Simulation summary

Calculations on hexagonal La₂AuCuGe₂ (P6̄m2, hexagonal) with HSE06 hybrid DFT yield a lowest zone-center optical phonon frequency (negative if imaginary) of -47.62 1/cm. With DFT (PBEsol), we obtain for tetragonal SnGeSi₄ (I4̄m2, tetragonal) a lowest zone-center optical phonon frequency (negative if imaginary) of 75.12 1/cm. Calculations on RbAuF6 (R-3) with BEEF-vdW yield a lowest zone-center optical phonon frequency (negative if imaginary) of 65.88 1/cm. Calculations on C10H4N2S2 (P-1) (at 2 GPa) with r2SCAN+D3(BJ) yield a lowest zone-center optical phonon frequency (negative if imaginary) of 67.89 1/cm. Calculations on orthorhombic SrCo₂Ga₅ (Immm, orthorhombic) with DFT (PBEsol) yield a lowest zone-center optical phonon frequency (negative if imaginary) of 48.52 1/cm. Calculations on cubic VCo₃Te₄ (P4̄3m, cubic) with r2SCAN meta-GGA yield a lowest zone-center optical phonon frequency (negative if imaginary) of 69.91 1/cm. With r2SCAN meta-GGA, we obtain for cubic WO₂ (Fm3̄m, cubic) (ε_biax = +1% in the (001) plane, all other strains zero) a lowest zone-center optical phonon frequency (negative if imaginary) of -247.9 1/cm. With DFT (PBEsol), we obtain for tetragonal AuIn₂Sn (I4̄m2, tetragonal) a lowest zone-center optical phonon frequency (negative if imaginary) of 11.52 1/cm. Calculations on monoclinic ordered Cd₀.₂₅Zn₀.₇₅Se₀.₇₅Te₀.₂₅ (Cm, monoclinic) (ε_[001] = +1.5%, uniaxial) with HSE06 hybrid DFT yield a lowest zone-center optical phonon frequency (negative if imaginary) of 35.71 1/cm. With DFT (PBEsol), we obtain for tetragonal SiSe₂ (I4̄2d, tetragonal) (biaxially strained by +3.6% in the (001) plane) a lowest zone-center optical phonon frequency (negative if imaginary) of 63.09 1/cm, a lattice thermal conductivity at 300 K, averaged over x, y and z of 4.855 W/(m K), a phonon thermal conductivity perpendicular to the c-axis at 300 K of 4.792 W/(m K), a c-axis κ_lat at 300 K of 4.981 W/(m K) and an isotropic average of the lattice thermal conductivity tensor at 300 K in the absence of isotopic disorder of 5.048 W/(m K). Calculations on tetragonal CoSc₂ (I4/mcm, tetragonal) with SevenNet-0 (machine-learned potential) yield a lowest zone-center optical phonon frequency (negative if imaginary) of -34.53 1/cm. With r2SCAN meta-GGA, we obtain for monoclinic ordered W₀.₅Mo₀.₅Si₀.₅Ge₁.₅ (Cm, monoclinic) (ε_[100] = +0.5%, uniaxial) a lowest zone-center optical phonon frequency (negative if imaginary) of 123.4 1/cm.